First-principles data

At the r²SCANh level, AgCs2SbCl6 double perovskite (space group Fm-3m, No. 225) shows a calculated least direct gap of 3.28 eV.
At the r²SCAN level, AlZnAg2La4 (space group R-3m, No. 166) shows a states at the Fermi level per eV per atom of its element (La 5d) of 1.33, a states at the Fermi level per eV per atom of its element (La 4f) of 0.11, a states at the Fermi level per eV per atom of its element (Ag 4d) of 0.11, a states at the Fermi level per eV per atom of its element (Zn 3d) of 0.015 and a states at the Fermi level per eV per atom of its element (Al 3p) of 0.52.
According to HSE06 + spin-orbit coupling, In0.1875Al0.3125Ga0.5N/GaN grown on GaN(10−10) (remark: this method failed a lab check: barrier for holes) has a hole barrier from the first layer into the second of -0.112 eV.
According to r²SCAN, ZnTm2BaO5 (space group Pnma, No. 62) has an elastic constant (C44) of 61.2 GPa, an elastic constant (C55) of 101 GPa and an elastic constant (C66) of 45.6 GPa.
According to HSE06, NpPb2Li3Se6 (space group C2/m, No. 12) has a calculated band gap of 0.00 eV.
According to r²SCAN, Rh3Gd5 (space group P6_3/mcm, No. 193) has a log moment slope with log volume of 0.04 and a hydrostatic bulk modulus of 75.9 GPa.
According to HSE06 + spin-orbit coupling, electrons in Ba2MgAsP (space group Cmc21) has a highest power factor over relaxation time (300 K) of 5.0 ×10¹⁰ W/(m K² s), a highest power factor over relaxation time (600 K) of 16 ×10¹⁰ W/(m K² s) and a highest power factor over relaxation time (900 K) of 31 ×10¹⁰ W/(m K² s).
According to PBEsol, WAlSe4 (space group Cmmm) has a lowest optical phonon at the zone centre (negative if imaginary) of -97.71 cm⁻¹.